Calculated properties

Calculations on monoclinic Cr4V2C3P3 (space group C2/c) with r²SCAN yield a magnetic moment per formula unit of 0.00 μB. With r²SCAN+rVV10, we obtain for monoclinic V2HgSe4 (space group C2/m) a magnetic moment per formula unit of 0.00 μB. Calculations on monoclinic Pt4Ni2Co3 (space group C2/m) with r²SCAN yield a magnetic moment per formula unit of 9.28 μB. With PBEsol, we obtain for monoclinic Ni7Pt2Co2 (space group C2/m) a magnetic moment per formula unit of 8.44 μB. Calculations on rhombohedral ZrFe2SrO6 (space group R32) with PBE (remark: another spin order may be lower) yield a magnetic moment per formula unit of 6.15 μB. With r²SCAN, we obtain for orthorhombic Al5Pt6Y3 (space group Immm) a magnetic moment per formula unit of 0.00 μB. Calculations on MoMnPt6 (space group P4/mmm) with r²SCAN yield a magnetic moment per formula unit of 5.77 μB. With PBEsol+SOC, we obtain for hexagonal cerium oxyfluoride (space group P63/mmc) (remark: another spin order may be lower) a magnetic moment per formula unit of 0.95 μB. With r²SCAN+rVV10, we obtain for hexagonal Au2SrKSb2 (space group P-6m2) a magnetic moment per formula unit of 0.00 μB. With r²SCAN, we obtain for monoclinic PuSr2LiO6 (space group P21/c) a magnetic moment per formula unit of 0.00 μB. Calculations on orthorhombic Fe4Ba4O9 (space group Fmmm) with r²SCAN+U yield a magnetic moment per formula unit of 0.00 μB. With r²SCAN, we obtain for Ba6Ta2O11 (space group Cm) a magnetic moment per formula unit of 0.00 μB. With r²SCAN, we obtain for orthorhombic barium monogermanide (space group Cmcm) a magnetic moment per formula unit of 0.00 μB. Calculations on triclinic IrBi4O9 (space group P1) with r²SCAN yield a magnetic moment per formula unit of 0.00 μB. With PBE+U, we obtain for monoclinic MnCu2F6 (space group P21/c) a magnetic moment per formula unit of 0.00 μB. With r²SCAN, we obtain for Zr3NbRu4B8 (space group Pm) a magnetic moment per formula unit of 0.00 μB. With vdW-DF-cx, we obtain for L21 InTiNi2 a magnetic moment per formula unit of 0.00 μB. With r²SCAN, we obtain for Ag2CdSiTe2Se2 (space group P1) a magnetic moment per formula unit of 0.00 μB. Calculations on hexagonal Au2Ag3Rb (space group P6/mmm) with r²SCAN yield a magnetic moment per formula unit of 0.00 μB. With r²SCAN, we obtain for Cu2Sb-type MnAlGe (space group P4/nmm) a magnetic moment per formula unit of 2.39 μB. Calculations on AgNi2AlO4 (space group I-42m) with rVV10 (remark: another spin order may be lower) yield a magnetic moment per formula unit of 4.0 μB. Calculations on trigonal NiFeSe (space group P-3m1) with SOGGA (remark: another spin order may be lower) yield a magnetic moment per formula unit of 3.00 μB. With HSE06, we obtain for tetragonal zinc orthotitanate a magnetic moment per formula unit of 0.00 μB. Calculations on perovskite-type RbNbO3 (space group Amm2) with r²SCAN yield a magnetic moment per formula unit of 0.00 μB.